- Ti3Mo5 in P4/mmm, cell parameters taken from Ti3Co5: mBEEF calculated VBM–CBM gap 0.00 eV